Calculated properties

Formula  Method  Remark  Result
hexagonal Tb (0001) deposited on tetragonal InGaSb<sub>2</sub> (112) [zincblende (110)]  r2SCAN+rVV10  this method failed a lab check: work of separation  work of separation 2.07 J/m²
triclinic HfZrO<sub>4</sub> (001) [baddeleyite (001)] deposited on rhombohedral Bi<sub>2</sub>GeTe<sub>4</sub> (0001)  r2SCAN+rVV10  -  work of separation 0.35 J/m²; shortest distance across 3.04 Å; interface dipole 0.28 eV
zinc-blende ZnTe (110) deposited on trigonal SrMg<sub>2</sub>N<sub>2</sub> (10-11)  r2SCAN+rVV10  -  work of separation 0.48 J/m²; shortest distance across 1.94 Å; interface dipole 1.68 eV
D03 LaMg<sub>3</sub> (100) deposited on monoclinic La<sub>2</sub>Si<sub>2</sub>O<sub>7</sub> (011)  r2SCAN+rVV10  this method failed a lab check: work of separation  work of separation 1.10 J/m²
hexagonal PtSb (10-11) deposited on cubic PbTe (100)  r2SCAN+rVV10  this method failed a lab check: work of separation  work of separation 1.07 J/m²
monoclinic BaBiO<sub>3</sub> (111) deposited on monoclinic SrBi<sub>2</sub>O<sub>4</sub> (100)  r2SCAN+rVV10  -  work of separation 0.573 J/m²; shortest distance across 2.70 Å; interface dipole 0.661 eV
Im-3m Nb(110) on I-43d Cu15Si4(110)  r2SCAN+rVV10  -  work of separation 3.84 J/m²; shortest distance across 2.53 Å; contact potential 0.00542 eV
orthorhombic Na<sub>2</sub>S<sub>5</sub> (110) deposited on cubic InSb (110)  r2SCAN+rVV10  -  work of separation 0.266 J/m²; shortest distance across 2.58 Å; interface dipole -1.21 eV
tetragonal Hf<sub>2</sub>Ge (101) deposited on 4H SiC (11-20)  r2SCAN+rVV10  this method failed a lab check: work of separation  work of separation 3.17 J/m²
β-Mg<sub>2</sub>Si (111) deposited on hexagonal BeO (10-10)  r2SCAN+rVV10  -  work of separation 0.603 J/m²; shortest distance across 2.18 Å; interface dipole 0.356 eV
tetragonal Hf<sub>2</sub>Si (001) deposited on cubic KBr (100)  r2SCAN+rVV10  this method failed a lab check: work of separation  work of separation 0.519 J/m²
cubic AlAs (110) deposited on cubic CaO (100)  r2SCAN+rVV10  -  work of separation 0.75 J/m²; shortest distance across 1.83 Å; interface dipole 2.94 eV